Ta4CuGe (I422)
functional: r2SCAN
ΔSC: 0.090 meV
London penetration depth λL: 67 nm
superconducting coherence length: 620 nm
phonon-enhanced Sommerfeld coefficient: 11 mJ/(K² mol of formula units)
DOS at EF summed over both spin channels: 0.52 per eV per atom
plasma frequency ωp: 3.5 eV

CaLaPtZn (Amm2, #38)
functional: PBEsol + spin-orbit coupling
ΔSC: 0.17 meV
relative width of the superconducting gap distribution: 120 %
London penetration depth λL: 82 nm
superconducting coherence length: 290 nm
phonon-enhanced Sommerfeld coefficient: 9.6 mJ/(K² mol of formula units)
DOS at EF summed over both spin channels: 0.65 per eV per atom

FeB-type ThSi
functional: PBEsol + spin-orbit coupling
ΔSC: 0.074 meV
London penetration depth λL: 96 nm
superconducting coherence length: 550 nm
phonon-enhanced Sommerfeld coefficient: 4.7 mJ/(K² mol of formula units)
DOS at EF summed over both spin channels: 0.69 per eV per atom
plasma frequency ωp: 2.5 eV

Hf2PdSb3 (P-4m2, #115)
functional: PBEsol + spin-orbit coupling
ΔSC: 0.17 meV
relative width of the superconducting gap distribution: 41 %
London penetration depth λL: 66 nm
superconducting coherence length: 400 nm
phonon-enhanced Sommerfeld coefficient: 10 mJ/(K² mol of formula units)
DOS at EF summed over both spin channels: 0.47 per eV per atom

Ca2Zn6Ge3 (P-62m, #189)
functional: r2SCAN
ΔSC: 0.064 meV
London penetration depth λL: 77 nm
superconducting coherence length: 1400 nm
phonon-enhanced Sommerfeld coefficient: 7.1 mJ/(K² mol of formula units)
DOS at EF summed over both spin channels: 0.19 per eV per atom
plasma frequency ωp: 3.1 eV

Zr3Si2 (P4/mbm)
functional: r2SCAN
ΔSC: 0.077 meV
London penetration depth λL: 66 nm
superconducting coherence length: 660 nm
phonon-enhanced Sommerfeld coefficient: 13 mJ/(K² mol of formula units)
DOS at EF summed over both spin channels: 0.78 per eV per atom
plasma frequency ωp: 3.5 eV

rock-salt ScSe (Fm-3m, #225)
functional: r2SCAN
ΔSC: 1.9 meV
relative width of the superconducting gap distribution: 62 %
London penetration depth λL: 51 nm
superconducting coherence length: 31 nm
phonon-enhanced Sommerfeld coefficient: 6.9 mJ/(K² mol of formula units)
DOS at EF summed over both spin channels: 0.60 per eV per atom

CaPd2Si2 (I4/mmm, #139)
functional: r2SCAN
ΔSC: 0.093 meV
London penetration depth λL: 44 nm
superconducting coherence length: 960 nm
phonon-enhanced Sommerfeld coefficient: 8.6 mJ/(K² mol of formula units)
DOS at EF summed over both spin channels: 0.50 per eV per atom
plasma frequency ωp: 5.3 eV